Simulation summary

Ti-Zr-Bi compound TiZrBi (P4/nmm, tetragonal) by vdW-DF3-opt2 -> D(E) averaged from about 0.2 eV below to about 0.2 eV above EF 1.390 states/eV per atom
Ag-Zn compound AgZn5 (Cmmm, orthorhombic), -2.25% uniaxial strain along [010], other dimensions held by PBEsol -> D(E) averaged from about 0.2 eV below to about 0.2 eV above EF 0.294 states/eV per atom, strain energy per atom 3.452 meV/atom, uniaxial stress (tension positive) -3.348 GPa